According to r2SCAN with HSE06 band edges, an In-on-Sr antisite defect in Sr₂InTaO₆ (C2/m, no. 12) (optimal growth conditions for forming the defect) has an E_form at the VBM (q = +1) of -1.88 eV, an E_form at the VBM (q = 0) of 1.84 eV, an E_form at the VBM (q = -1) of 4.85 eV, an E_form at the VBM (q = -2) of 10.35 eV and an E_form at the VBM (q = -3) of 15.17 eV. According to r2SCAN+rVV10 with HSE06 band edges, an interstitial H atom in Hg₃CdS₄ (Pmn2₁, no. 31) (optimal growth conditions for forming the defect) has an E_form at the VBM (q = +1) of 0.10 eV and an E_form at the VBM (q = 0) of 0.98 eV.